formula & symmetry & system & functional & remark & surface energy [J/m2] \\
\hline
B4C & Cmc21 & (113) surface & r²SCAN & may be polar & 3.57 \\
Hf$_{2}$RuSi$_{2}$ (0 1 0) & C2/m, #12 & slab thickness = 8.0 Å & HISS & doubtful: it includes the strain energy of another functional's geometry & 2.82 \\
InAl$_{2}$P$_{3}$ (0 1 0) & Cc, #9 & - & r²SCAN & - & 0.88 \\
Pd$_{2}$AuTl (1 0 0) & P4/mmm, #123 & - & r²SCAN & - & 1.11 \\
Bi6RuO12 & P-1 & (1-10) surface & r²SCAN & - & 0.29 \\
Ta$_{3}$B (01-15) & R-3c, #167 & - & r²SCAN & - & 2.82 \\
Ca$_{6}$MoO$_{8}$ (1 0 0) & Fm-3m, #225 & - & r²SCAN & - & 0.80 \\
CaPr2Sn2 & P4/mbm & (110) surface & r²SCAN & - & 1.04 \\
chromium disilicide (CrSi$_{2}$) & Fddd, #70 & (0 1 0) surface, slab thickness = 9.5 Å & SCAN+rVV10 & doubtful: it includes the strain energy of another functional's geometry & 2.10 \\
Li$_{2}$AgSn$_{2}$ (1 0 3) & I4$_{1}$/amd, #141 & - & r2SCAN+rVV10 & - & 0.80 \\
MnVF$_{5}$ (1 1 -2) & C2/c, #15 & outermost layer 2 F, subsurface F & r2SCAN+U & - & 0.50 \\
ScTaB$_{4}$ (11-24) & P6/mmm, #191 & - & r²SCAN & - & 2.97 \\